Calculated properties

1. alpha-MnMoO4-type chromium orthovanadate: r2SCAN+U vibrational free energy F_vib at T = 50 K 79 meV/atom, vibrational free energy F_vib at T = 100 K 78 meV/atom, vibrational free energy F_vib at T = 200 K 71 meV/atom, vibrational free energy F_vib at T = 298 K 58 meV/atom, vibrational free energy F_vib at T = 600 K -17 meV/atom, vibrational free energy F_vib at T = 1000 K -170 meV/atom
2. tetragonal GdBi₂O₄Cl in P4/mmm: r²SCAN vibrational free energy F_vib at T = 50 K 47 meV/atom, vibrational free energy F_vib at T = 100 K 43 meV/atom, vibrational free energy F_vib at T = 200 K 28 meV/atom, vibrational free energy F_vib at T = 298 K 4 meV/atom, vibrational free energy F_vib at T = 600 K -111 meV/atom, vibrational free energy F_vib at T = 1000 K -320 meV/atom
3. EuHCl in P4/nmm: r²SCAN vibrational free energy F_vib at T = 50 K 70 meV/atom, vibrational free energy F_vib at T = 100 K 66 meV/atom, vibrational free energy F_vib at T = 200 K 50 meV/atom, vibrational free energy F_vib at T = 298 K 25 meV/atom, vibrational free energy F_vib at T = 600 K -85 meV/atom, vibrational free energy F_vib at T = 1000 K -284 meV/atom